First-principles data

trivanadium heptoxide (V3O7) (space group P1) by r²SCAN → heat of formation -2.52 eV per atom [experimental value: V3O7 (C2/c): formation enthalpy -2327.9 kJ/mol (298 K)]
LaAu2 (space group P6/mmm) by GGA-PBE → heat of formation -0.82 eV per atom
Cs2CaCl4 (space group I4/mmm) by r²SCAN+rVV10 → heat of formation -2.58 eV per atom
LiNiF3 (space group P1) by r²SCAN+rVV10 → heat of formation -2.63 eV per atom
AuAlS3 (space group Pmma) by HSE06+D3 → heat of formation -0.52 eV per atom
Zr3CN2 (space group I4/mmm) by rev-vdW-DF2 → heat of formation -1.67 eV per atom
inverse Heusler Mn2RhGa (space group F-43m) by r²SCAN → heat of formation -0.43 eV per atom
mercury telluride (HgTe) (space group F-43m) by SCAN → heat of formation -0.17 eV per atom [experimental value: formation enthalpy -33.9 kJ/mol (298 K)]
NaCoF3 (space group Pnma) by r²SCAN+rVV10 → heat of formation -2.58 eV per atom
TlS (space group R-3m) by r²SCAN+rVV10 → heat of formation -0.33 eV per atom [experimental value: TlS (I4/mcm): formation enthalpy -52.72 kJ/mol, or -0.2732 eV/atom (298 K)]
MgBe4CN2 (space group R-3m) by r²SCAN → heat of formation -0.86 eV per atom
Mg2SiSe4 (space group Fd-3m) by GGA-PBEsol → heat of formation -0.78 eV per atom
Ti2WAl2C4 (space group P-6m2) by r²SCAN → heat of formation -0.51 eV per atom
LiNi4O5 (space group I4/m) by r²SCAN → heat of formation -1.30 eV per atom
Sr2GaSi3 (space group P-6m2) by r²SCAN → heat of formation -0.46 eV per atom
K4S3Cl2 (space group Cmc21) by r²SCAN+rVV10 → heat of formation -1.53 eV per atom